We ran r2SCAN meta-GGA on Al1 Ge3 Ir4 Y2 [P-4m2, no. 115] and found that its yttrium 4d density of states at the Fermi energy per eV per yttrium atom is 0.82, its iridium 5d density of states at the Fermi energy per eV per iridium atom is 0.51, its aluminum 3p density of states at the Fermi energy per eV per aluminum atom is 0.53, its germanium 4s density of states at the Fermi energy per eV per germanium atom is 0.034 and its germanium 4p density of states at the Fermi energy per eV per germanium atom is 0.42.